Computed values

4H-SiC in P63mc was studied in r²SCAN, where its mean longitudinal polar phonon equals 121 meV.
Within r²SCAN+rVV10, Fm-3m TiC(100) on Fm-3m Rh(100) is found to have a work of separation of 3.59 J/m², a shortest distance across of 2.12 Å and a contact potential of -0.582 eV.
Within r²SCAN shifted to the HSE06 gap, Rb2SiP4O13 in P-1 is found to have a refractive index at long wavelengths of 1.56, an electronic permittivity of 2.42, a refractive index at 589 nm of 1.57, a birefringence at long wavelengths of 0.020, a birefringence at 589 nm of 0.021 and a Abbe number of 88.
Within r²SCAN+rVV10, ordered Cd₀.₅Zn₀.₅Se in Pnma, No. 62 is found to have an energy above hull of 85 meV/atom, a cohesive energy of 2.80 eV/atom and a density of 5.74 g/cm³.
LaNiBi in F4̄3m, No. 216 (absolute temperature 600 K) was studied in r²SCAN, where its median free path (heat carriers) equals 5.2 nm, its median speed (heat carriers) equals 2.2 km/s and its median lifetime (heat carriers) equals 2.5 ps.
wolframite NiWO₄ was studied in r²SCAN+U, where its magnetic moment equals 0.00 μB/atom.
Within r²SCAN with HSE06 band edges, a N interstitial (Nᵢ) in AlN in P4₂/mnm, No. 136 (at the chemical potential limit most favorable to the defect) is found to have a formation energy with Fermi level in mid gap of 4.88 eV.
Within r²SCAN, Ca₄N₂S in Cmcm, No. 63 is found to have an electronic permittivity by r2SCAN of 5.63.